Sr(N3)2 (strontium azide) (Fddd)
functional: BLYP
unit cell volume: 904.4 Å³
number of formula units Z: 8

Li2CdGeBr6 (R3)
functional: r²SCAN+rVV10
unit cell volume (hexagonal axes): 767.1 Å³
number of atoms in the cell: 30